r2SCAN shifted to the HSE06 gap predicts that KNaCuSi4O10 (No. 2) has a refractive index at 589 nm in a direction 36° from the b axis of 1.52, a refractive index at 589 nm in a direction 17° from the a axis of 1.54 and a n at 589 nm along the indicatrix axis 32° from the crystallographic c axis of 1.55.
r2SCAN shifted to the HSE06 gap gives LiInSnO4 (Imma) a refractive index for 589 nm light polarised parallel to the a-axis of 1.88, a real part of the refractive index for E ∥ b at 589 nm of 1.86 and a refractive index along the c axis at 589 nm of 1.87.